First-principles data

## MgZnSe2 (Cm, no. 8)
r²SCAN+rVV10 results
bulk over shear modulus: 2.67
longitudinal sound speed: 4.54 km/s
transverse sound speed: 2.27 km/s
mean sound speed: 2.55 km/s
Debye temperature: 262 K
minimum lattice thermal conductivity: 0.60 W/(m K)

## Rb2KInCl4 (P2/m)
r²SCAN + SOC results
valence spin splitting: 0.00 meV
valence spin splitting coefficient α: 0.00 eV Å
conduction spin splitting: 0.00 meV
conduction spin splitting coefficient α: 0.00 eV Å

## Ti3Ge (Cmcm)
r²SCAN results
volume: 16.0 Å³ per atom

## Sc3Zn2In (P4/mmm, no. 123)
r²SCAN results
magnetic moment: 0.00 μB per atom